First-principles data

formula, space group, functional, result
orthorhombic Sc₂RhPuO₈, "Cmmm, #65", r2SCAN shifted to the HSE06 gap, RI (long-wavelength limit) 2.60; electronic dielectric constant 6.76; refractive index at 589 nm 3.05; long-wavelength birefringence 0.561; birefringence at 589 nm 1.101; direct-transition absorption onset at α = 1 × 10⁴ cm⁻¹ 1.94 eV
monoclinic C₃H₅NO, "P2₁/c, #14", r2SCAN+rVV10 shifted to the HSE06 gap, RI (long-wavelength limit) 1.63; electronic dielectric constant 2.64; refractive index at 589 nm 1.65; long-wavelength birefringence 0.192; birefringence at 589 nm 0.206; V_d 31